Calculated properties

Y5Cu2 (C2/c, #15) by r²SCAN => E_above_hull 18 meV atom⁻¹, E_coh 4.18 eV/atom, density of states at the Fermi energy 0.85 per eV per atom, bare Sommerfeld coefficient 14.14 mJ/(mol K²), volumetric mass density 5.09 g cm⁻³
V4SiAs2 (I4/mcm, #140) by r²SCAN => E_above_hull 45 meV atom⁻¹, E_coh 4.75 eV/atom, density of states at the Fermi energy 0.60 per eV per atom, bare Sommerfeld coefficient 9.87 mJ/(mol K²), volumetric mass density 6.15 g cm⁻³
CaLa2FeO6 (P-1, #2) by r2SCAN+U => phonon entropy Sph(50 K) 19 J/(mol K), phonon entropy Sph(100 K) 61 J/(mol K), phonon entropy Sph(200 K) 148 J/(mol K), phonon entropy Sph(298 K) 221 J/(mol K), phonon entropy Sph(600 K) 375 J/(mol K), phonon entropy Sph(1000 K) 498 J/(mol K)
BaPd2Pt (R-3m, #166) by r²SCAN => E_above_hull 50 meV atom⁻¹, E_coh 4.53 eV/atom, density of states at the Fermi energy 0.68 per eV per atom, bare Sommerfeld coefficient 6.44 mJ/(mol K²), volumetric mass density 11.08 g cm⁻³, E_form (SOC) -0.535 eV/atom
Sc4ZrAu5 (Pmmm) by r²SCAN => E_above_hull 18 meV atom⁻¹, E_coh 4.68 eV/atom, density of states at the Fermi energy 0.56 per eV per atom, bare Sommerfeld coefficient 13.2 mJ/(mol K²), volumetric mass density 10.71 g cm⁻³, E_form (SOC) -0.825 eV/atom
Pd2AgAs (Cmcm, #63) by r²SCAN => E_above_hull 35 meV atom⁻¹, E_coh 3.73 eV/atom, density of states at the Fermi energy 0.33 per eV per atom, bare Sommerfeld coefficient 3.12 mJ/(mol K²), volumetric mass density 10.07 g cm⁻³
Ti6Pb2O (P-3m1) by PBEsol+DMFT => γ 31.698 mJ/(mol K²)
Ba3Mg2Zn (P4/mmm) by r²SCAN => E_above_hull 40 meV atom⁻¹, E_coh 1.92 eV/atom, density of states at the Fermi energy 0.77 per eV per atom, bare Sommerfeld coefficient 10.80 mJ/(mol K²), volumetric mass density 3.73 g cm⁻³
Ba4Ga3Si20 clathrate by r²SCAN => E_above_hull 8 meV atom⁻¹, E_coh 4.30 eV/atom, density of states at the Fermi energy 0.59 per eV per atom, bare Sommerfeld coefficient 37.3 mJ/(mol K²), volumetric mass density 3.87 g cm⁻³
Ni3InSnS2 (R-3m, #166), -0.75% biaxial strain in the (0001) plane by PBEsol+DMFT => γ 7.280 mJ/(mol K²)
MgCo2V2O8 (C2/m, #12) by r2SCAN+U => phonon entropy Sph(50 K) 9 J/(mol K), phonon entropy Sph(100 K) 44 J/(mol K), phonon entropy Sph(200 K) 139 J/(mol K), phonon entropy Sph(298 K) 225 J/(mol K), phonon entropy Sph(600 K) 415 J/(mol K), phonon entropy Sph(1000 K) 571 J/(mol K)
amorphous C58H42 at 2.461 g/cm³ by r2SCAN+rVV10 (remark: a learned potential made the glass; the glass is under strong stress) => vibrational entropy (300 K) 0.398 k_B per atom, ZPVE 244 meV atom⁻¹
Zr2MoCu (Fm-3m, #225) by r²SCAN => E_above_hull 79 meV atom⁻¹, E_coh 5.29 eV/atom, density of states at the Fermi energy 0.69 per eV per atom, bare Sommerfeld coefficient 6.48 mJ/(mol K²), volumetric mass density 7.92 g cm⁻³
SrAg9Bi2 (R-3m, #166) by r²SCAN => E_above_hull 106 meV atom⁻¹, E_coh 2.76 eV/atom, density of states at the Fermi energy 0.44 per eV per atom, bare Sommerfeld coefficient 12.5 mJ/(mol K²), volumetric mass density 9.53 g cm⁻³, E_form (SOC) -0.067 eV/atom
La2Pt2Ge (Immm, #71) by r²SCAN => E_above_hull 101 meV atom⁻¹, E_coh 5.75 eV/atom, density of states at the Fermi energy 0.29 per eV per atom, bare Sommerfeld coefficient 3.45 mJ/(mol K²), volumetric mass density 10.82 g cm⁻³, E_form (SOC) -1.108 eV/atom
amorphous Zn58Sn31Mg11 oxide by r2SCAN+rVV10 (remark: a learned potential made the glass) => vibrational entropy (300 K) 2.59 k_B per atom, ZPVE 62.9 meV atom⁻¹